{"formula": "SrFI", "sg": "P4/nmm", "xc": "GGA-PBEsol", "remark": "doubtful", "reciprocal of the direction-averaged inverse hole effective mass [m₀]": 0.837}
{"formula": "lithium zinc thiophosphate", "sg": "I-4", "xc": "r²SCAN", "shear modulus [GPa]": 17, "modulus of elasticity [GPa]": 43}
{"formula": "(0 1 0)-oriented AlGa3P3As surface", "sg": "Cm", "case": "9.8 Å thick film", "xc": "GGA-PBE", "surface ionization potential (IP) [eV]": 5.32}
{"formula": "DyPd2Sn", "sg": "Fm-3m", "xc": "GGA-PBE", "remark": "4f moments left out", "net magnetization [μ_B/atom]": 0.00}